Sb2InSe4Cl (C2/m, monoclinic)
functional: PET-OMat-S (machine-learned potential)
remark: doubtful: it relaxed to a cell whose proportions differ from the given one's by over 8%
cell volume V (16 atoms): 453.2 Å³
volume per atom: 28.32 Å³

PtPdCu6 (P4/mmm, tetragonal)
functional: AM05
volume of the conventional unit cell: 98.05 Å³
number of formula units Z: 1

Ba2FeP2 (Ibam, orthorhombic)
functional: r2SCAN
cell volume: 559.2 Å³
number of formula units Z: 4

Hf2NiCu (Amm2, orthorhombic)
functional: PBEsol
unit-cell volume: 128.7 Å³
number of formula units Z: 2
volume per atom: 16.09 Å³

Ho4BiS2 (Cmcm, orthorhombic)
functional: r2SCAN
cell volume V: 685.4 Å³
number of formula units Z: 4

Mg4HfN4 (C2/c, monoclinic)
functional: r2SCAN
conventional cell volume (Z = 4): 444.6 Å³

CsMnH3 (Pm-3m, cubic)
functional: r2SCAN
volume of the unit cell: 74.19 Å³
number of formula units Z: 1
volume per atom: 14.84 Å³

Sc2InGaN4 (Imm2, orthorhombic)
functional: PET-OMat-S (machine-learned potential)
conventional cell volume: 456.9 Å³
number of formula units Z: 4
volume per atom: 14.28 Å³

NiGa2Se4 (P-42m, tetragonal)
functional: PET-OMat-S (machine-learned potential)
unit cell volume: 167.5 Å³
number of formula units Z: 1

Y4Ni6TlInGe8 (I-42m, tetragonal)
functional: HSE12
conventional cell volume (Z = 2): 683.0 Å³

BaZnGa (C2/m, monoclinic)
functional: PBEsol
cell volume (12 atoms): 292.5 Å³
volume per atom: 24.37 Å³

LiCr2Te4 (C2/m, monoclinic)
functional: PBE
unit-cell volume (14 atoms): 351.8 Å³

BeCd2SSe2 (Cm, monoclinic)
functional: r2SCAN
unit cell volume (12 atoms): 279.3 Å³
volume per atom: 23.28 Å³

Ca2H2S3 (P-3m1, trigonal)
functional: r2SCAN
volume of the unit cell: 145.2 Å³
number of formula units Z: 1
volume per atom: 20.74 Å³

Zn2Nb2Se5 (Pca21, orthorhombic)
functional: r2SCAN+rVV10
unit cell volume (Z = 8): 1600 Å³

nitrogen trifluoride (R3m, rhombohedral)
functional: HSE06+D3
volume of the unit cell (hexagonal axes, 12 atoms): 211.9 Å³
volume per atom: 17.66 Å³

Th2P2Se (P-3m1)
functional: LDA+SOC
unit cell volume: 122.6 Å³
number of atoms in the cell: 5
volume per atom: 24.51 Å³

GaAl2PAs2 (Imm2, orthorhombic)
functional: PBEsol
unit cell volume (12 atoms): 263.7 Å³

Ag2AuNTe4 (P-421m)
functional: r2SCAN
volume of the conventional unit cell (Z = 2): 429.8 Å³

HgIn2O4 (Fd-3m, cubic)
functional: r2SCAN
cell volume (Z = 8): 799.1 Å³
volume per atom: 14.27 Å³

TaSi5C6 (P3m1, trigonal)
functional: PBEsol
unit-cell volume: 131.4 Å³
number of formula units Z: 1

CsScGeSe4 (I-4, tetragonal)
functional: r2SCAN+rVV10
volume of the conventional unit cell (14 atoms): 453.6 Å³

Pb7Bi4Se13 (C2/m, monoclinic)
functional: revTPSS
unit cell volume (Z = 2): 1407 Å³
volume per atom: 29.31 Å³

Cu3Au-type TiPt3
functional: PBEsol
volume of the conventional unit cell (Z = 1): 59.24 Å³

h-BN (P63/mmc)
functional: rev-vdW-DF2
unit cell volume (Z = 2): 35.72 Å³

SrInGa (C2/m, monoclinic)
functional: r2SCAN
cell volume V (Z = 4): 319.7 Å³
volume per atom: 26.64 Å³

Sc4BiS2 (R-3m)
functional: r2SCAN
unit cell volume (hexagonal axes, 21 atoms): 447.5 Å³
volume per atom: 21.31 Å³

MnSnF6 (R-3)
functional: PBE
unit cell volume (hexagonal axes, 24 atoms): 391.4 Å³
volume per atom: 16.31 Å³

C40 titanium disilicide
functional: PET-OMAD-S (machine-learned potential)
cell volume V: 124.1 Å³
number of atoms in the cell: 9

In3AlAs4 (Fmm2, orthorhombic)
functional: r2SCAN
cell volume: 861.2 Å³
number of formula units Z: 4

VNb6Au (Amm2, orthorhombic)
functional: PET-MAD-S 1.6 (machine-learned potential)
unit cell volume: 279.3 Å³
number of atoms in the cell: 16
volume per atom: 17.45 Å³

InGa2Al3P6 (P31m, trigonal)
functional: PBE
unit-cell volume: 260.1 Å³
number of atoms in the cell: 12
volume per atom: 21.67 Å³